First-principles data

NbMoMn4 [F-43m] by r²SCAN -> rigidity modulus 82.4 GPa, Young's modulus 200 GPa, Poisson's ratio 0.21, mass per unit volume 7.94 g cm⁻³, bulk modulus under hydrostatic loading 117 GPa, universal elastic anisotropy (A_U) 0.00
Co15Ni2Pd [P-31m] by r²SCAN -> rigidity modulus 95 GPa, Young's modulus 247 GPa
VMnAs2 [P-3m1] by r²SCAN -> rigidity modulus 57.2 GPa, Young's modulus 141 GPa, Poisson's ratio 0.24, mass per unit volume 6.37 g cm⁻³, bulk modulus under hydrostatic loading 89.5 GPa, universal elastic anisotropy (A_U) 0.98
Mg6Sb5 [R-3c] by r2SCAN+rVV10 -> rigidity modulus 5.5 GPa, Young's modulus 16.0 GPa, Poisson's ratio 0.44, mass per unit volume 4.05 g cm⁻³, bulk modulus under hydrostatic loading 44.2 GPa, universal elastic anisotropy (A_U) 24
Na2Sb(SO4)F3 [Cmce] by r²SCAN -> rigidity modulus 15.7 GPa, Young's modulus 41.1 GPa, Poisson's ratio 0.31, mass per unit volume 3.59 g cm⁻³, bulk modulus under hydrostatic loading 36.0 GPa, universal elastic anisotropy (A_U) 0.95
TaMo3Ga2C2 [P3m1] by r²SCAN -> rigidity modulus 102 GPa, Young's modulus 262 GPa, Poisson's ratio 0.28, mass per unit volume 9.72 g cm⁻³, bulk modulus under hydrostatic loading 201 GPa, universal elastic anisotropy (A_U) 0.89
HfTa2C3 [Immm] by r²SCAN -> rigidity modulus 225 GPa, Young's modulus 542 GPa
RbLiCdO2 [C2/m] by r²SCAN -> rigidity modulus 14 GPa, Young's modulus 38 GPa